Computed values

Ca4Ag3In [Pmm2] was studied in DFT (r2SCAN), where its heat of formation equals -0.35 eV per atom.